DFT results

| Formula | Symmetry | Method | Long-wavelength index of refraction | High-frequency dielectric constant ε_∞ | Refractive index at 589 nm | Long-wavelength Δn | Optical birefringence at 589 nm | V_d |
|---|---|---|---|---|---|---|---|---|
| monoclinic CrP₂RbS₄Se₃ | C2 | r2SCAN+rVV10 shifted to the HSE06 gap | 2.38 | 5.68 | 2.57 | 0.226 | 0.322 | 8.1 |